Simulation summary

C₁₅H₂₀O₃ (Cc, monoclinic) by r2SCAN+rVV10 => formation energy relative to the convex hull 179 meV/atom, energy of cohesion 4.69 eV per atom, mass density 1.36 g/cm^3
F₅NaNbORb₂ (I4mm, tetragonal) by r²SCAN => ab-plane effective electron mass 28 mₑ, electron effective mass along the c axis 13 mₑ
HfO₄Si (I4₁/amd, tetragonal), vacant O site paired with a substitutional F impurity at the O site by r²SCAN => transition level (3+/1+) above E_v 2.34 eV, transition level (1+/1-) above E_v 4.76 eV, double acceptor level (1-/2-) above E_v 5.31 eV, triple acceptor level (2-/3-) above E_v 5.84 eV
defect chalcopyrite ZnGa2S4 (I-4), S on Ga's site, site 2c at 0 0.5 0.25 by r2SCAN with HSE06 band edges (remark: further charges may be stable) => PL band width W(300 K) for electron capture by the 0 state 0.37 eV
SSeTeZn₃ (Imm2, orthorhombic) by PBEsol (remark: doubtful) => ⟨ε_∞⟩ 7.681, Tr(κ_L)/3 at room temperature 11.30 W/(m·K), isotopically pure lattice thermal conductivity κ_pure at room temperature, averaged over x, y and z 11.76 W/(m·K), n_∞ (orientational average) 2.772
MgHfCoRh (P4mm) by r2SCAN + SOC => local orbital moment on Co for spin quantisation along the c axis 0.044 μB, local orbital moment on Rh for spin quantisation along the c axis 0.000 μB, cobalt orbital moment m_orb for S ∥ a 0.039 μB
CuO₆SbSc₂ (R3, rhombohedral) by r²SCAN => d_NN(Sb–O) 1.96 Å, d_NN(Cu–O) 2.01 Å, d_NN(Sc–O) 2.07 Å
Au₁₀Cu₂La (Fmmm, orthorhombic) by r²SCAN => V/N 18 Å^3/atom
NbTa₆ (R3̄, rhombohedral), (101̄0)-oriented surface, thickness t = 10.6 Å by SevenNet-0 (machine-learned potential) => E_surf 2.4 J m⁻²
Cu₂RhSr (R3̄m, rhombohedral) by r²SCAN => ΔH_f -0.1 eV per atom
DyOs₂ (P6₃/mmc, hexagonal) by r²SCAN => B_0 228 GPa
AuLa₅Pt₄ (Immm, orthorhombic) by r²SCAN => Re ε_r at 633 nm wavelength -23, imaginary part of the dielectric function at 633 nm 20
F₃OV (P2₁/c, monoclinic) by r2SCAN+rVV10 => average partial charge on vanadium by Bader partitioning 2.41 e, average partial charge on oxygen by Bader partitioning -0.58 e, average partial charge on fluorine by Bader partitioning -0.61 e
Al₃CTa₅ (P6₃/mcm, hexagonal) by r²SCAN => density of states at the Fermi level with spin-orbit coupling 0.34 per eV per atom, cohesive energy per atom with spin-orbit coupling (SOC) 6.64 eV per atom
C₁₆H₈N₂ (P1̄, triclinic) by r2SCAN+D3(BJ) => electron band mass 2.17 mₑ
Cr(NH3)2F3 (C2/m) by r2SCAN+U+rVV10 shifted to the HSE06 gap => E_onset (direct absorption, α = 1/μm) 6.47 eV, calculated onset–gap separation (E_onset − E_gap) 1.15 eV, E_onset (direct absorption, α = 10/μm) 6.92 eV, α_dir(589 nm) 0.00 per μm, maximum theoretical PV efficiency for a 0.5-micrometer-thick absorber (direct absorption only) 0.0 %
YScPd4Zn2 (R-3m) by r²SCAN => average Bader volume per Y atom 14.6 Å³, average Bader volume per Sc atom 9.9 Å³, average Bader volume per Pd atom 20.9 Å³, average Bader volume per Zn atom 14.1 Å³
Sb₂Sr (P2₁/m, monoclinic), hole carriers by r2SCAN + SOC (remark: The undoped crystal's own electrons and holes change the coefficient by 10 μV/K or more up to 10¹⁹ per cm³ at 300 K, up to 10²⁰ at 600 K and up to 10²⁰ at 900 K, and the second set's often at heavier doping and lower temperature too. Those values, of which some even have their sign reversed, hang on the gap, and on giving electrons and holes the same relaxation time. r2SCAN usually makes a gap too narrow. HSE06 gives these bands a gap of 0.07 eV) => maximum S²σ/τ at room temperature 8.4 ×10¹⁰ W/(m K² s), maximum S²σ/τ at 600 K 20 ×10¹⁰ W/(m K² s), maximum S²σ/τ at 900 K 24 ×10¹⁰ W/(m K² s)
AgCl₅FeK (C2/c, monoclinic) by r2SCAN+U+rVV10 => electric field gradient V_zz at Fe -1.25 ×10²¹ V/m², quadrupole asymmetry parameter for iron 0.41
AcCuSb2 (P4/nmm) by r2SCAN+rVV10 => reflectance at 450 nm 46 %, reflectance at 550 nm 40 %, reflectance at 633 nm 40 %, reflectance at 650 nm 39 %
CsSe₂SnTl (C2/m, monoclinic) by r2SCAN+rVV10 => average Bader volume per Cs atom 37.6 Å³, average Bader volume per Tl atom 35.9 Å³, average Bader volume per Sn atom 31.9 Å³, average Bader volume per Se atom 36.8 Å³
GeRh₂ (Pnma, orthorhombic) by r²SCAN => ρ_a(300 K) 68 μΩ·cm, ρ_b(300 K) 69 μΩ·cm, ρ (I ∥ c) at room temperature 49 μΩ·cm
Pd3Se2 (R32) by r²SCAN => B_0 98 GPa
CaCu₂O₃ (Pmmn, orthorhombic), 600 K by r²SCAN => 3rd-order/2nd-order force ratio in percent for thermal displacements with classical statistics 28, % of heat-carrying phonon scattering from 4ph processes 13, percentage contribution of tunneling to thermal conductivity 13